Calculated properties

[DFT-PBE] Co₄Hf₄Ge₇ (I4/mmm, no. 139): total magnetic moment per formula unit = 0.00 μB
[DFT (r2SCAN)] Gd₂NiAu (Amm2, no. 38): total spin moment = 14.87 μB/formula unit